* orthorhombic LaYO3(100) on an orthorhombic ScAlN2(010) [wurtzite (10-10)] substrate: r2SCAN+rVV10 with HSE06 band edges VBO (LaYO3 relative to ScAlN2) -1.49 eV, CBO (LaYO3 relative to ScAlN2) 0.66 eV